DFT results

1. CuHgPuO5 (space group C2/c): r2SCAN shifted to the HSE06 gap calculated absorption onset energy minus bandgap 0.04 eV, direct absorption onset at α = 10 μm⁻¹ 2.60 eV, optical absorption coefficient for vertical transitions at a wavelength of 589 nm 0.00 per μm, ideal solar cell efficiency for a 0.5 μm thick absorber with direct absorption only 14.0 %
2. In0.625Ga0.375As/InAs0.4375P0.5625 on InP(001): HSE06 + spin-orbit coupling conduction band offset E_c(InAs0.4375P0.5625) − E_c(In0.625Ga0.375As) 0.171 eV, valence band offset E_v(In0.625Ga0.375As) − E_v(InAs0.4375P0.5625) 0.189 eV, calculated band gap of In0.625Ga0.375As 0.536 eV, calculated band gap of InAs0.4375P0.5625 0.896 eV
3. Rb2CsKAg4S4 (space group C2/m): PBEsol lowest optical-branch frequency at the BZ center (negative for an imaginary mode) 45.37 cm⁻¹
4. LaZnGa (space group P6_3/mmc): r2SCAN, with independent particles extinction coefficient k of the film at 365 nm 1.92, film refractive index at 365 nm 2.21